First-principles data

monoclinic Ba₃InP (C2/m) / r2SCAN+rVV10 / electronic density of states at the Fermi level N(E_F) 0.42 per eV per atom
Sr2Pd6GaGe (C2/m) / r2SCAN meta-GGA / electronic density of states at the Fermi level N(E_F) 0.31 per eV per atom
tetragonal ScRhAu₂ (I4̄m2) / r2SCAN meta-GGA / electronic density of states at the Fermi level N(E_F) 0.41 per eV per atom
rhombohedral AgReCl₆ (R3̄) / r2SCAN meta-GGA / electronic density of states at the Fermi level N(E_F) 0.47 per eV per atom
orthorhombic Hf₃Ti₂Cu₃ (Immm) / r2SCAN meta-GGA / electronic density of states at the Fermi level N(E_F) 0.96 per eV per atom
orthorhombic Yb₃Sn₅ (Cmcm) / r2SCAN meta-GGA / electronic density of states at the Fermi level N(E_F) 0.54 per eV per atom
orthorhombic RbSrSnSe₃ (Cmcm) / r2SCAN+rVV10 / electronic density of states at the Fermi level N(E_F) 0.075 per eV per atom
Y6AgTe3Se2 (C2/m) / r2SCAN+rVV10 / electronic density of states at the Fermi level N(E_F) 0.40 per eV per atom
orthorhombic ScTi₂In (Ama2) / r2SCAN meta-GGA / electronic density of states at the Fermi level N(E_F) 0.44 per eV per atom
tetragonal ZrPt₆Zn (P4/mmm) / r2SCAN meta-GGA / electronic density of states at the Fermi level N(E_F) 0.66 per eV per atom
tetragonal ScMo (P4/nmm) / r2SCAN meta-GGA / electronic density of states at the Fermi level N(E_F) 0.68 per eV per atom
rhombohedral BiCoS₂ (R3̄m) / r2SCAN meta-GGA / electronic density of states at the Fermi level N(E_F) 0.14 per eV per atom